| Formula | Symmetry | Case | Method | Frequency ω at which the normalized cumulative κ_L of 100 nm grains reaches 50% [cm^-1] | Frequency ω at which the normalized cumulative κ_L of 100 nm grains reaches 90% [cm^-1] |
|---|---|---|---|---|---|
| InGaTeO₆ | P3̄1c, no. 163 | temp. 600 K | r2SCAN meta-GGA | 92 | 242 |
| CaSc2O4 | Pnma | at 600 K | r2SCAN meta-GGA | 119 | 320 |
| In₂Ti₂O₇ | C2/m, no. 12 | temp. 600 K | r2SCAN meta-GGA | 67 | 357 |
| CsYZnSe3 | Cmcm | at 300 K | r²SCAN+rVV10 | 54 | 155 |
| NaAgF4 | I4/mcm | at 300 K | r2SCAN meta-GGA | 56 | 193 |
| Sr₂FeF₇ | P2₁/c, no. 14 | temp. 300 K | r²SCAN+U | 53 | 149 |
| La5InS8 | I-4 | at 600 K | r2SCAN meta-GGA | 35 | 120 |
| Ca2MnInO5 | P21 | at 300 K | r²SCAN+U | 90 | 315 |